{"formula": "RbTl2LaS3", "sg": "#11", "xc": "r2SCAN+rVV10", "unit cell volume [Å³]": 453.6, "number of formula units Z": 2, "volume per atom [Å³]": 32.40}
{"formula": "NiS", "sg": "Fm-3m", "xc": "MS-PBEl", "cell volume [Å³]": 104.7, "number of atoms in the cell": 8}
{"formula": "half-Heusler HfNiSn", "xc": "vdW-DF3-opt2", "unit cell volume [Å³]": 223.7, "number of formula units Z": 4}
{"formula": "MgCd5O6", "sg": "#5", "xc": "DFT (PBEsol)", "volume of the conventional unit cell (Z = 2) [Å³]": 371.1}
{"formula": "InAlPAs", "sg": "#160", "xc": "PET-OMat-S (machine-learned potential)", "cell volume V (hexagonal axes, 12 atoms) [Å³]": 298.9}
{"formula": "CuSeS3", "sg": "#4", "xc": "r2SCAN+rVV10", "volume of the conventional unit cell [Å³]": 1604, "number of atoms in the cell": 80, "volume per atom [Å³]": 20.05}
{"formula": "Mn2B", "sg": "#140", "xc": "r2SCAN meta-GGA", "unit cell volume [Å³]": 102.7, "number of formula units Z": 4}
{"formula": "K2BiHgO4", "sg": "#5", "xc": "r2SCAN meta-GGA", "unit cell volume (Z = 2) [Å³]": 287.0, "volume per atom [Å³]": 17.94}
{"formula": "TaNbCo6", "sg": "#123", "xc": "SevenNet-0 (machine-learned potential)", "volume of the unit cell [Å³]": 96.79, "number of formula units Z": 1}
{"formula": "Sc2TiN3", "sg": "C2/m", "xc": "r2SCAN meta-GGA", "volume of the unit cell (24 atoms) [Å³]": 256.1}
{"formula": "Sc7GaS5", "sg": "#63", "xc": "r2SCAN meta-GGA", "unit cell volume [Å³]": 969.8, "number of formula units Z": 4}
{"formula": "SiF4", "sg": "#217", "xc": "PET-OMat-S+D3(BJ) (machine-learned potential)", "unit cell volume (10 atoms) [Å³]": 158.7, "volume per atom [Å³]": 15.87}